First-principles data

Na₂CrTi₂Se₆ [P1̄, triclinic] was studied in r²SCAN, where its density-of-states mass of conduction electrons equals 3.0 m₀, its electron effective density of states (Nc) at room temperature equals 1.3e+20 cm^-3, its spacing of the two lowest conduction bands in the spin channel of the CBM equals 0.01 eV, its spin splitting between the conduction band edges equals 0.05 eV, its hole effective mass mh* equals 1.4 m₀ and its hole density-of-states effective mass equals 3.0 m₀.

TlPuVCl6 [P-31c] was studied in r²SCAN+U+rVV10, where its density-of-states mass of conduction electrons equals 21 m₀, its electron effective density of states (Nc) at room temperature equals 2.4e+21 cm^-3, its spacing of the two lowest conduction bands in the spin channel of the CBM equals 0.00 eV, its hole density-of-states effective mass equals 22 m₀, its effective density of states at the valence band edge at room temperature equals 2.6e+21 cm^-3 and its energy separation to the next valence band of the same spin equals 0.00 eV.